Calculated properties

[r²SCAN+rVV10] AgB2AsO6 (space group C2/c): valence band DOS mass = 10 m_e, Nv at 300 K = 8.4e+20 cm^-3, energy separation between the two highest valence bands = 0.52 eV
[r²SCAN+rVV10] InSnF3 (indium tin fluoride) (space group Cm): valence band DOS mass = 0.90 m_e, Nv at 300 K = 2.1e+19 cm^-3
[r²SCAN+rVV10] C6H14Ge3N2O6 (space group P21212): valence band DOS mass = 9.2 m_e, Nv at 300 K = 7e+20 cm^-3, energy separation between the two highest valence bands = 0.00 eV
[r²SCAN+rVV10] ThS2Br2 (space group P-1): valence band DOS mass = 5.0 m_e, Nv at 300 K = 2.8e+20 cm^-3, energy separation between the two highest valence bands = 0.43 eV